Calculated properties

Within DFT (r2SCAN), YRuRh2C (space group P4/mmm) is found to have a field gradient Vzz (Rh) of 1.76 ×10²¹ V/m², a field gradient's asymmetry (Rh) of 0.25, a field gradient Vzz (C) of -0.90 ×10²¹ V/m² and a field gradient's asymmetry (C) of 0.00. Within DFT (r2SCAN), La2FeNiGe4 (space group Amm2) is found to have a field gradient Vzz (Fe) of 4.74 ×10²¹ V/m², a field gradient's asymmetry (Fe) of 0.57, a field gradient Vzz (Ni) of 2.10 ×10²¹ V/m², a field gradient's asymmetry (Ni) of 0.58, a quadrupole coupling size (Ni) of 8.23 MHz and a highest NQR line (Ni) of 4.34 MHz. Within DFT (r2SCAN), Ta6Mo5Zn (space group Immm) is found to have a field gradient Vzz (Zn) of 0.63 ×10²¹ V/m², a field gradient's asymmetry (Zn) of 0.36, a quadrupole coupling size (Zn) of 1.84 MHz and a highest NQR line (Zn) of 0.540 MHz. HfZrN2 (space group P63/mmc) was studied in DFT (r2SCAN), where its field gradient Vzz (Hf) equals 2.07 ×10²¹ V/m², its field gradient's asymmetry (Hf) equals 0.00, its quadrupole coupling size (Hf) equals 169 MHz, its highest NQR line (Hf) equals 36.1 MHz, its field gradient Vzz (Zr) equals 1.88 ×10²¹ V/m² and its field gradient's asymmetry (Zr) equals 0.00.